Simulation summary

r2SCAN meta-GGA predicts that BiRhO3 (Pnma) has a hydrostatic pressure coefficient of the energy gap of 6.9 meV/GPa, a calculated volumetric deformation potential of the energy gap of -1.33 eV, a calculated direct-gap volume deformation potential aV of -1.46 eV and a K of 192 GPa.

r2SCAN meta-GGA gives Zn3BeO4 (Pmn21) (at 600 K) a cutoff frequency for 50% of the phonon heat transport of 69 cm-1 and a cutoff frequency for 90% of the phonon heat transport of 148 cm-1.

r2SCAN meta-GGA predicts that NiRh₃Sr₂ (#166) has a highest magnetic moment on any atom of 0.50 Bohr magnetons, a net magnetization of 0.01 T, a magnitude of the spin polarisation P at the Fermi energy of 15 % and an energy gain of the FM state over the most stable alternative spin configuration of -7 meV per magnetic atom.

r2SCAN meta-GGA gives MnPt₂Si (#63) a modulus of rigidity of 65.1 GPa, an E-modulus of 175 GPa, a Poisson ratio (ν) of 0.34, a mass density of 13.2 g cm⁻³, a K of 180 GPa and a universal anisotropy factor AU of 0.95.

DFT (PBEsol) gives AgAl₃Ga₃Sr (#99) (-1% biaxial strain in the (100) plane) (remark: doubtful) a density of states N(E) averaged over approximately EF ± 0.2 eV of 0.246 states/eV per atom.

DSH predicts that Sc3InY2N6 (Pmmm) has a calculated lowest direct band-gap energy E_dir of 1.620 eV.

r2SCAN meta-GGA predicts that Sc₃SeTe₂ (#12) has a worst-axis resistivity scaling figure of merit ρ0 × λ of 71.3 ×10⁻¹⁶ Ω m².

r2SCAN meta-GGA gives NiPtZn (#12) an on-site magnetic moment m_Pt of 0.11 Bohr magnetons.

HSE06 hybrid DFT gives KNbS₂ (#194) a calculated VBM–CBM gap of 1.29 eV.

r2SCAN meta-GGA gives Ba₂O₅RbTa (#71) (+0.8% biaxial strain in the (010) plane) a lowest optical-branch frequency at the BZ center (negative for an imaginary mode) of 38.46 cm-1, a ⟨ε∞⟩ of 3.847 and an isotropically averaged refractive index n(λ → ∞) of 1.961.

DFT (PBEsol) predicts that BiMg₄N₆Sb (#8) has a lowest optical-branch frequency at the BZ center (negative for an imaginary mode) of 110.4 cm-1.

r2SCAN meta-GGA predicts that Ca₂Ir₂Zn₃ (#12) has a volume of 19.3 Å3/atom.